First-principles data

r²SCAN+U gives V<sub>O</sub><sup>×</sup> in orthorhombic CrAg<sub>2</sub>O<sub>4</sub> a net moment change per monovacancy (ΔM<sub>vac</sub>) of 0.00 μ_B.